| compound | space group | method | remark | formation energy per atom [eV per atom] |
|---|---|---|---|---|
| NbSn₂Se₅S | Cm | r2SCAN-L | doubtful: it includes the strain energy of another functional's geometry | -0.56 |